Computed values

r2SCAN meta-GGA gives Ta2CAs [P63/mmc] a Fermi-level DOS projected onto Ta 5d orbitals (per eV per Ta atom) of 0.44, a Fermi-level DOS projected onto C 2p orbitals (per eV per C atom) of 0.071, a Fermi-level DOS projected onto As 4s orbitals (per eV per As atom) of 0.013 and a Fermi-level DOS projected onto As 4p orbitals (per eV per As atom) of 0.14.

r2SCAN meta-GGA gives TcO2F [Imma] a daylight transmission at 10 nm thickness of 72 %, a width of the photon-energy range with hyperbolic dispersion of 0.20 eV and an average interband ε₂ between 800 and 2500 nm of 5.0.